Computed values

PET-OMAD-S (machine-learned potential) predicts that ordered Hf₀.₅Ti₀.₅Mo (#123) has a unit cell volume (4 atoms) of 66.05 Å³ and a volume per atom of 16.51 Å³.
r²SCAN+rVV10 predicts that LaNbF₇ (#14) has a unit cell volume of 465.1 Å³ and a number of atoms in the cell of 36.
r2SCAN predicts that CaAu2Al (P63/mmc) has a unit cell volume of 166.5 Å³, a number of atoms in the cell of 8 and a volume per atom of 20.82 Å³.
PBEsol predicts that Al3GaC3 (Pm) (remark: doubtful: it relaxed to a cell whose proportions differ from the given one's by over 8%) has a unit cell volume of 163.2 Å³ and a number of atoms in the cell of 14.
PBE predicts that Rb₂Ge₂H₅Br (#123) has a unit cell volume of 190.4 Å³ and a number of formula units Z of 1.
r2SCAN gives Mg₂RhPt (#225) a unit cell volume (16 atoms) of 239.5 Å³ and a volume per atom of 14.97 Å³.
HSE06 predicts that MgSi (#63) has a unit cell volume of 149.2 Å³ and a number of formula units Z of 4.
r²SCAN+rVV10 gives La2Ni2Se5 (Cmc21) a unit cell volume (Z = 4) of 820.4 Å³.
r2SCAN predicts that Zr6VGa2 (P-62m) (remark: doubtful: it relaxed to a cell whose proportions differ from the given one's by over 8%) has a unit cell volume of 185.3 Å³, a number of formula units Z of 1 and a volume per atom of 20.59 Å³.
r2SCAN predicts that ordered Sr₀.₅Ca₀.₅Y₂O₄ (#38) has a unit cell volume (28 atoms) of 406.2 Å³ and a volume per atom of 14.51 Å³.
r2SCAN gives NbPt2Cu (Pmmm) a unit cell volume of 59.60 Å³ and a number of atoms in the cell of 4.
r²SCAN+rVV10 gives Cu3InAlBi3 (P21/c) a unit cell volume of 1412 Å³ and a number of atoms in the cell of 64.
PBEsol predicts that Pt3AuCd4 (P4/mmm) has a unit cell volume (Z = 1) of 136.8 Å³.
PET-OMAD-S (machine-learned potential) predicts that Li₇Mg₅Ni₄Ag₂ (#8) has a unit cell volume (36 atoms) of 533.3 Å³ and a volume per atom of 14.81 Å³.
r2SCAN predicts that LaI₃ (#189) has a unit cell volume (20 atoms) of 1266 Å³.
SevenNet-l3i5 (machine-learned potential) predicts that La₂TaNbO₈ (#5) has a unit cell volume of 340.2 Å³, a number of formula units Z of 2 and a volume per atom of 14.17 Å³.
r²SCAN+rVV10 predicts that PbAs (#12) has a unit cell volume of 719.8 Å³ and a number of formula units Z of 12.
r²SCAN+D4 predicts that AgBiPI (R3m) has a unit cell volume (hexagonal axes) of 322.1 Å³ and a number of atoms in the cell of 12.
revTPSS gives MnTe (P63/mmc) a unit cell volume of 91.48 Å³ and a number of formula units Z of 2.
MACE-MPA-0 (machine-learned potential) gives Pt₂CoCu₉ (#123) a unit cell volume (Z = 1) of 151.2 Å³.
SevenNet-0 (machine-learned potential) predicts that InAl₂BSb₄ (#160) has a unit cell volume (hexagonal axes, Z = 3) of 677.5 Å³.
PBE gives SiGe5N8 (Pm) a unit cell volume of 172.6 Å³, a number of atoms in the cell of 14 and a volume per atom of 12.33 Å³.
HSEsol gives HgZnSn2P4 (I-4) a unit cell volume of 373.8 Å³ and a number of atoms in the cell of 16.
r²SCAN-L predicts that NaLi₂Y₃S₆ (#12) has a unit cell volume of 499.2 Å³ and a number of formula units Z of 2.